Simulation summary

Within r2SCAN+D3(BJ)-ATM, YRb₃Cl₆ (R3̄, no. 148) (remark: doubtful) is found to have a harmonic average of the effective mass of holes over crystal directions of 4.880 m₀.
Dy₂O₂CN₂ (P3̄m1, no. 164) (at 300 K) was studied in r2SCAN, where its frequency at 50% cumulative lattice thermal conductivity for 100 nm grains equals 92 cm⁻¹ and its frequency at 90% cumulative lattice thermal conductivity for 100 nm grains equals 183 cm⁻¹.
Within SCAN, CrCl3 (C2/m) is found to have a ΔEf of -1.6 eV per atom. In experiments on it, the formation enthalpy is -136.2 kcal/mol (violet form).
CuC2N2Te2 (P-1) was studied in rVV10, where its ΔEf equals 0.4 eV per atom.
Within r2SCAN+D4, AcCsTeSe (R3m, no. 160) (+1% uniaxial strain along [11-20]) is found to have a volume of 42 Å³/atom.
Ga₂Ba₆N₆H₃F (P1̄, no. 2) was studied in SCAN, where its ΔEf equals -1.0 eV per atom.
Within r2SCAN, Ga₃Mn₄Sc₂C₃ (C2/c, no. 15) is found to have a density of electronic states at εF of 0.33 per eV per atom.
Within r2SCAN+rVV10, C₆H₉NO₄ (P2₁2₁2₁, no. 19) is found to have an energy above hull (E_hull) of 221 meV atom⁻¹, a cohesive energy of 4.64 eV per atom and a crystallographic density Dx of 1.66 g/cc.
C₁₂H₁₂AlCl₂N (P2₁, no. 4) was studied in r2SCAN+rVV10, where its energy above hull (E_hull) equals 177 meV atom⁻¹, its cohesive energy equals 4.92 eV per atom and its crystallographic density Dx equals 1.45 g/cc.
Within HSE06, IrAuS₂ (R3̄m, no. 166) (-2% uniaxial strain along [0001]) is found to have a calculated band-gap energy of 2.2 eV.
Within SCAN+rVV10, the (110) facet of RhAsP (P2₁/c, no. 14) (8.0 Å film) is found to have a WF of 4.8 eV.
Within PBEsol, VMgF₆ (P4/mmm, no. 123) (P4/mmm order with 67% unlike pairs) is found to have a volume of 14 Å³/atom.